According to DFT-r2SCAN, amorphous W71Al29 (remark: a learned potential made the glass; some cells are partly ordered; this method failed its lab check) has a total thermal conductivity k (600 K) of 9.03 W/(m K). At the DFT-r2SCAN level, GdHfTaO6 [P21/c, monoclinic] shows a maximum local magnetic moment of 6.85 μ_B, a μ_0M_s of 0.00 T and a magnetic energy difference ΔE = E_other − EFM (lowest-energy other order) of -1 meV per magnetic atom. At the DFT-HSE06 level, BaMg2FeH8 [P-3m1] shows a computed direct band gap of 3.64 eV and a computed fundamental gap including spin–orbit effects of 3.52 eV. According to DFT-r2SCAN, Sr3P4O13 [P-1, triclinic] (at 300 K) has a lattice contribution to the thermal conductivity parallel to a of 0.92 W/(m K), a phonon thermal conductivity along b of 1.0 W/(m K) and a c-axis lattice thermal conductivity of 0.95 W/(m K). According to r²SCAN + spin-orbit coupling, Lu4O4Se3 [Amm2, orthorhombic] has an energy separation of the spin-split valence bands of 0.00 meV, a conduction-band spin splitting Δc of 0.00 meV and a conduction band spin splitting parameter αc of 0.12 eV Å. According to DFT-r2SCAN, Ca2CuGe [Amm2, orthorhombic] has an incompressibility of 45 GPa. According to DFT-HSE06, the (001) surface of Ba2InO3F [P4/nmm, tetragonal] (terminated by F over Ba, from the bulk band edges) has a surface ionization potential (IP) of 4.1 eV. According to DFT-r2SCAN, NaAg(NO3)2 [C2/c, monoclinic] has a splitting of the top two valence bands of 0.00 eV. At the r²SCAN+rVV10 level, KNa5I6 [C2/m, monoclinic] shows a volume per atom of 34 Å^3/atom. At the r²SCAN+U level, the (10-1) surface of tokyoite (Ba2MnV2O8(OH)) (terminated by 2 O (out of BaO2) over Ba (out of BaO2) and 2 V) shows a mean tensile surface stress (τ11 + τ22)/2 of 0.6 N/m. According to r²SCAN shifted to the HSE06 gap, MgH4C4O6 [I222, orthorhombic] has a lowest photon energy with direct absorption coefficient α_dir ≥ 1 μm⁻¹ of 6.46 eV, a computed absorption threshold measured from the band-gap energy of 0.24 eV, a lowest photon energy with direct absorption coefficient α_dir ≥ 10 μm⁻¹ of 6.53 eV, an absorption coefficient at 589 nm from direct transitions of 0.00 per μm and a photovoltaic efficiency limit of a 0.5 μm film from direct optical transitions of 0.0 %. According to DFT-r2SCAN, MnGa2Al6 [P-62m] has a site-averaged Mn spin moment (incl. induced contributions) of 2.67 μ_B. At the DFT-r2SCAN level, Sc2Rh4ZnIn [R-3m, rhombohedral] shows an incompressibility of 166 GPa. According to DFT-r2SCAN, CaRuB4 [Cmmm, orthorhombic] has an interband ε2 at 3 eV of 13 and an interband ε2 at 5 eV of 7.2. At the r²SCANh level, Ga16RhSn6TaO40 [P1] shows a net magnetization of 0.0 Bohr magnetons per atom. At the r²SCAN+rVV10 with HSE06 band edges level, Fm-3m VN(100) on Fm-3m SrO(100) (remark: this method failed a lab check: a barrier's change between two metals on one substrate) shows an electron injection barrier of 1.93 eV and a hole injection barrier of 2.84 eV. At the r²SCAN+rVV10 level, Cs2ZnTe2 [Ibam] shows a shear modulus of elasticity of 5 GPa and an elastic modulus of 13 GPa. According to r²SCAN+rVV10, rhombohedral KLaTe2(11-20)/monoclinic Bi2Se3O10(110) has a work of separation (WoS) of 0.751 J/m2, a shortest interatomic distance across the interface of 2.40 Å and a potential step due to the interface dipole of -0.911 eV. At the DFT-r2SCAN level, Ti2Mn4Zn3C3 [C2/c, monoclinic] shows a number of electrons in occupied 2p states per C atom of 3.5 and an occupied C 2p band center relative to the Fermi level of -4.35 eV. At the DFT-r2SCAN level, Sr2CuAg3Sn4 [P-4m2, tetragonal] shows a CIE 1976 lightness of 70, an a* value of 15, a CIELAB b* of -2 and a CIELAB chroma of 16. At the DFT-r2SCAN level, La3Pt8Ge3 [C2/m, monoclinic] shows a volume per atom of 20 Å^3/atom. According to r²SCAN+rVV10, CsPaAt6 [R-3m, rhombohedral] has a convex hull distance ΔE_hull of 2 meV/atom, a mass per unit volume of 6.64 g/cm³ and a ΔHf (incl. SOC) of -0.914 eV per atom. According to DFT-r2SCAN, CsBiMgF6 [Imma, orthorhombic] has a convex hull distance ΔE_hull of 38 meV/atom, a cohesive energy of the solid of 4.19 eV per atom, a mass per unit volume of 4.84 g/cm³ and a ΔHf (incl. SOC) of -3.020 eV per atom. According to DFT-r2SCAN, orthorhombic Ta3N5 has a Pugh's ratio B/G of 2.39, a compressional wave velocity of 6.38 km/s, a transverse sound velocity of 3.31 km/s, an average elastic wave velocity vm of 3.70 km/s, a Debye temperature TD of 471 K and a minimum lattice thermal conductivity κ_min of 1.3 W/(m K).